First-principles data

Crystal; Space group; Method; Theoretical band gap [eV]
TlF; Pbcm; HSE; 3.58